Calculated properties

KCdSb in P6$_{3}$/mmc, hexagonal by PET-OMat-S (machine-learned potential) -> cell volume 219.1 Å³, number of atoms in the cell 6
Ba$_{2}$AlInO$_{5}$ in Fmm2, orthorhombic by SevenNet-l3i5 (machine-learned potential) -> unit cell volume 586.5 Å³, number of atoms in the cell 36
SrZnBiH in P3m1, trigonal by LDA+U -> cell volume (4 atoms) 83.16 Å³
Mg3Ag4 in I4/mmm by r²SCAN -> unit cell volume 249.5 Å³, number of atoms in the cell 14, volume per atom 17.82 Å³
Mg2Mn(CN2)3 in P63/mcm by r²SCAN -> unit cell volume 264.2 Å³, number of formula units Z 2
Li4AlGa3O8 in P1 by PET-OMAD-S+D3(BJ) (machine-learned potential) -> conventional cell volume 165.0 Å³, number of atoms in the cell 16
MgVNi$_{2}$Sb$_{2}$ in I-42d, tetragonal by PBE -> conventional cell volume (24 atoms) 426.7 Å³
Li$_{2}$MgCdBiSb in Pmm2, orthorhombic by SG4 -> unit-cell volume 149.5 Å³, number of formula units Z 1